r2SCAN+rVV10 with HSE06 band edges predicts that hexagonal InGaO₃(0001) deposited on spinel Mg₂GeO₄(111) has a hole barrier from InGaO₃ into Mg₂GeO₄ of -0.45 eV and an electron barrier from Mg₂GeO₄ into InGaO₃ of -2.40 eV.